Simulation summary

Ga$_{2}$PtSiSr (space group Imm2, No. 44) by r2SCAN => N(E$_{F}$) including spin-orbit coupling 0.32 per eV per atom
Na5Li3Ti2S8 (space group C2/c) by r2SCAN => bulk modulus 32 GPa
CdMgTe$_{3}$Zn (space group P6$_{3}$mc, No. 186) by LDA => calculated minimum direct energy gap 0.961 eV
β-lutetium pyrosilicate(111) surface by r2SCAN => surface energy per unit area 1.4 J/m2
Ca$_{2}$SeSrTe$_{2}$ (space group C2/m, No. 12) by HSE06 => D$_{calc}$ 4.352 g/cm3, average nearest-neighbour interatomic distance 3.113 angstrom, lattice parameter along the a axis 23.29 angstrom, b lattice parameter 4.482 angstrom, cell parameter along the c axis 7.784 angstrom, conventional-cell β 109.5 deg
SrNb$_{2}$O$_{6}$ (strontium metaniobate) (space group Pbam, No. 55) by r2SCAN shifted to the HSE06 gap => n$_{a}$(589 nm) 2.11, refractive index n$_{b}$ at 589 nm 2.17, index of refraction for c-polarized light (589 nm) 2.28
amorphous Al57Sr43 oxide by r2SCAN+rVV10 (remark: a learned potential made the glass; this method failed its lab check; its conductivities tend to be low) => AF thermal conductivity at 100 K 0.401 W m⁻¹ K⁻¹, AF thermal conductivity at 150 K 0.541 W m⁻¹ K⁻¹, AF thermal conductivity at 200 K 0.636 W m⁻¹ K⁻¹, AF thermal conductivity at 250 K 0.702 W m⁻¹ K⁻¹, AF thermal conductivity at 400 K 0.810 W m⁻¹ K⁻¹, AF thermal conductivity at 500 K 0.844 W m⁻¹ K⁻¹
AuBaSbSr (space group F$\bar{4}$3m, No. 216) by PBEsol => volume per atom 31 Å3/atom
RuScSn (space group Cmcm, No. 63) by r2SCAN => average interband contribution to Im(ε) in the 800–2500 nm range 22
CaYb(CN2)I2 (space group Cm) by HSE06 => calculated band gap E$_{g}$ 3.1 eV
KRuTeO6 (space group P312) by r2SCAN shifted to the HSE06 gap => index of refraction at 589 nm for light polarized perpendicular to the c-axis 2.31, index of refraction for c-polarized light (589 nm) 1.93
BaGe$_{2}$ (barium digermanide) (space group P4$_{3}$32, No. 212) by r2SCAN => main component V$_{zz}$ of the EFG tensor at Ba 4.60 ×10²¹ V/m², asymmetry parameter η of the Ba EFG tensor 0.00, modulus of the barium nuclear quadrupole coupling e²Qq/h 26.3 MHz, highest NQR transition frequency for Ba 13.1 MHz, main component V$_{zz}$ of the EFG tensor at Ge -11.7 ×10²¹ V/m², asymmetry parameter η of the Ge EFG tensor 0.00
Ga$_{2}$InP$_{3}$ (space group P2, No. 3), P$_\text{In}^{0}$, relative to the pure elements, supercell of 24 atoms by PET-OMat-S (machine-learned potential) => defect formation enthalpy ΔH$_{f}$ 2.1 eV
melt-quenched amorphous Si–C (58 at.% Si and 42 at.% C, mass density 2.506 g cm⁻³) by r2SCAN+rVV10 (remark: a learned potential made the glass) => Young's modulus 198 GPa, avg. bond length 2.008 angstrom, energy of formation 0.265 eV atom⁻¹, pressure P -9.7 GPa
ordered ZnSb$_{1.5}$As$_{0.5}$ (space group P4$_{1}$, No. 76) by r2SCAN => bulk modulus 48 GPa
ordered Mg$_{0.5}$Hg$_{0.25}$Zn$_{0.25}$Te (space group Pmm2, No. 25), biaxial ε$_{∥}$ = +0.8%, (100) plane by PBEsol => lowest zone-center optical phonon frequency (negative if imaginary) 26.01 cm-1